Ag3AuAl4 [I4mm] | PBEsol | volume 16.3 Å³/atom
Bi2Si2O7 [C2/m], biaxially strained by +1% in the (001) plane | HSE06 | lattice constant a 7.139 Å | lattice constant b 9.441 Å | lattice constant c 4.661 Å | density 6.301 g/cm³ | mean distance to the nearest neighbour 1.750 Å | shortest distance from Si to its first shell of neighbours 1.625 Å